DFT results

## Ag2BeGeS4 [I-4], Al on Ge's site
r2SCAN with HSE06 band edges results
unpaired-spin count for q = 0: 1
unpaired-spin count for q = -1: 0.00

## Y$_2$ScInS$_6$ [R3], Zr incorporated on the Sc sublattice
r2SCAN with HSE06 band edges results
unpaired-spin count for q = +1: 0.00
unpaired-spin count for q = 0: 1

## strontium vanadate fluorapatite (Sr$_5$V$_3$O$_{12}$F), O monovacancy, 6h site at (0.53, 0.13, 0.25)
r2SCAN with HSE06 band edges results
remark: further charges may be stable
unpaired-spin count for q = +2: 0.00
unpaired-spin count for q = +1: 1
unpaired-spin count for q = 0: 0.00

## Ba(NO$_3$)Cl [Pnma], F incorporated on the O sublattice, Wyckoff 8d, x = 0.07, y = 0.55, z = 0.35
r2SCAN with HSE06 band edges results
remark: further charges may be stable
unpaired-spin count for q = +1: 0.00
unpaired-spin count for q = 0: 1
unpaired-spin count for q = -1: 0.00

## scheelite-type KTcO$_4$, interstitial H atom
r2SCAN with HSE06 band edges results
unpaired-spin count for q = +1: 0.00
unpaired-spin count for q = 0: 1

## ScVO4 [Cmcm], interstitial O
r2SCAN with HSE06 band edges results
unpaired-spin count for q = +2: 0.00
unpaired-spin count for q = +1: 1
unpaired-spin count for q = 0: 0.00
unpaired-spin count for q = -2: 0.00

## Ag$_2$MgSnSe$_4$ [I$\bar{4}$], Se monovacancy
r2SCAN+rVV10 with HSE06 band edges results
remark: further charges may be stable
unpaired-spin count for q = +2: 0.00
unpaired-spin count for q = +1: 1
unpaired-spin count for q = 0: 0.00

## Ruddlesden-Popper K$_3$Zn$_2$F$_7$, Al incorporated on the Zn sublattice
r2SCAN with HSE06 band edges results
remark: further charges may be stable
unpaired-spin count for q = +1: 0.00
unpaired-spin count for q = 0: 1

## CdBeTe$_2$ [I$\bar{4}$2d], Cd monovacancy
r2SCAN+rVV10 with HSE06 band edges results
unpaired-spin count for q = -1: 1
unpaired-spin count for q = -2: 0.00

## TbPtSb [F$\bar{4}$3m], Sb monovacancy
r2SCAN with HSE06 band edges results
remark: further charges may be stable
unpaired-spin count for q = +1: 0.00
unpaired-spin count for q = 0: 1

## double perovskite Sr$_2$CaMoO$_6$, Li incorporated on the Ca sublattice
r2SCAN with HSE06 band edges results
unpaired-spin count for q = +1: 0.00
unpaired-spin count for q = 0: 1
unpaired-spin count for q = -1: 0.00

## ordered GeTe$_{0.75}$Se$_{0.25}$ [R3m], Ga incorporated on the Ge sublattice, 9b position, fractional coordinates 0.16, 0.84, 0.33
r2SCAN+rVV10 with HSE06 band edges results
unpaired-spin count for q = +1: 0.00
unpaired-spin count for q = 0: 1
unpaired-spin count for q = -1: 0.00

## Cu$_8$SiSe$_6$ [Pmn2$_1$], Cu antisite on the Si site
r2SCAN with HSE06 band edges results
remark: further charges may be stable; By its imaginary polar vibration the perfect crystal would distort at 0 K, and these numbers are for the undistorted form
unpaired-spin count for q = -1: 2
unpaired-spin count for q = -2: 1
unpaired-spin count for q = -3: 0.00

## CuC2N3 [Cmcm], Cu vacancy
r2SCAN+rVV10 with HSE06 band edges results
unpaired-spin count for q = +1: 2
unpaired-spin count for q = 0: 1
unpaired-spin count for q = -1: 0.00

## Ag3P11 [Cm], Se on P's site, site 2a at 0.81 0 0.04
r2SCAN with HSE06 band edges results
unpaired-spin count for q = +1: 0.00
unpaired-spin count for q = 0: 1
unpaired-spin count for q = -1: 0.00

## BaPtCl$_6$ [C2/c], K incorporated on the Ba sublattice
r2SCAN+rVV10 with HSE06 band edges results
remark: further charges may be stable
unpaired-spin count for q = 0: 1
unpaired-spin count for q = -1: 0.00

## In$_2$Ti$_2$O$_7$ [C2/m], Co incorporated on the In sublattice
r2SCAN with HSE06 band edges results
remark: further charges may be stable
unpaired-spin count for q = +2: 2
unpaired-spin count for q = 0: 4
unpaired-spin count for q = -1: 3

## CsNaTiO$_3$ [Cmcm], Mg incorporated on the Na sublattice
r2SCAN with HSE06 band edges results
remark: further charges may be stable
unpaired-spin count for q = +1: 0.00
unpaired-spin count for q = 0: 1

## Sr2CaP2 [Ibam], Ca vacancy
r2SCAN+rVV10 with HSE06 band edges results
remark: further charges may be stable
unpaired-spin count for q = +4: 0.00
unpaired-spin count for q = +3: 1
unpaired-spin count for q = +2: 0.00
unpaired-spin count for q = 0: 0.00
unpaired-spin count for q = -2: 0.00

## Zn$_2$SiO$_4$-II, Si monovacancy
r2SCAN with HSE06 band edges results
unpaired-spin count for q = +3: 1
unpaired-spin count for q = +2: 0.00
unpaired-spin count for q = +1: 1
unpaired-spin count for q = 0: 0.00
unpaired-spin count for q = -2: 0.00
unpaired-spin count for q = -3: 1

## Ba$_2$ScO$_3$F [I4mm], Cr incorporated on the Sc sublattice
r2SCAN with HSE06 band edges results
unpaired-spin count for q = +3: 0.00
unpaired-spin count for q = +2: 1
unpaired-spin count for q = +1: 2
unpaired-spin count for q = 0: 3
unpaired-spin count for q = -1: 4

## CaP$_4$O$_{11}$ [Cmce], N incorporated on the O sublattice, on the 16g position, fractional coordinates 0.1, 0.01, 0.27
r2SCAN with HSE06 band edges results
unpaired-spin count for q = 0: 1
unpaired-spin count for q = -1: 0.00

## SbO(AsO$_4$) [P2$_1$2$_1$2$_1$], As antisite on the Sb site
r2SCAN with HSE06 band edges results
unpaired-spin count for q = +1: 1
unpaired-spin count for q = 0: 0.00

## ordered Mg$_{0.5}$Zn$_{0.5}$Se [Pmn2$_1$], Zn antisite on the Se site, Wyckoff site 2a, x = 0, y = 0.43, z = 0.13
r2SCAN+rVV10 with HSE06 band edges results
unpaired-spin count for q = +2: 0.00
unpaired-spin count for q = +1: 1
unpaired-spin count for q = 0: 0.00
unpaired-spin count for q = -1: 1

## B-Ta$_2$O$_5$, vanadium incorporated on the Ta sublattice
r2SCAN with HSE06 band edges results
remark: further charges may be stable
unpaired-spin count for q = 0: 0.00
unpaired-spin count for q = -1: 1
unpaired-spin count for q = -2: 2
unpaired-spin count for q = -3: 3

## zinc-blende GaAs [F$\bar{4}$3m], interstitial Ti atom
r2SCAN with HSE06 band edges results
remark: further charges may be stable
unpaired-spin count for q = +2: 2
unpaired-spin count for q = +1: 3

## Cd$_3$SeS$_2$ [Fdd2], N incorporated on the Se sublattice
r2SCAN+rVV10 with HSE06 band edges results
remark: further charges may be stable
unpaired-spin count for q = 0: 1
unpaired-spin count for q = -1: 0.00

## TiSnO$_4$ [Cm], O monovacancy, Wyckoff site 2a, x = 0.12, y = 0, z = 0.78
r2SCAN with HSE06 band edges results
remark: further charges may be stable
unpaired-spin count for q = +2: 0.00
unpaired-spin count for q = +1: 1

## ordered Ba$_{0.25}$Sr$_{0.75}$F$_2$ [Pm$\bar{3}$m], Sr self-interstitial
r2SCAN with HSE06 band edges results
unpaired-spin count for q = +2: 0.00
unpaired-spin count for q = +1: 1
unpaired-spin count for q = 0: 2

## cubic Y$_2$O$_3$, N incorporated on the O sublattice
r2SCAN with HSE06 band edges results
unpaired-spin count for q = +3: 2
unpaired-spin count for q = +2: 1
unpaired-spin count for q = +1: 0.00
unpaired-spin count for q = 0: 1
unpaired-spin count for q = -1: 0.00

## LaSeF [P6$_3$/mmc], Se antisite on the F site
r2SCAN with HSE06 band edges results
unpaired-spin count for q = +3: 0.00
unpaired-spin count for q = +2: 1
unpaired-spin count for q = +1: 0.00
unpaired-spin count for q = -1: 0.00

## Mg$_2$HfO$_4$ [C2/m], Cl incorporated on the O sublattice, lattice site 4i, frac. coords [0.45, 0, 0.21]
r2SCAN with HSE06 band edges results
remark: further charges may be stable
unpaired-spin count for q = +1: 0.00
unpaired-spin count for q = 0: 1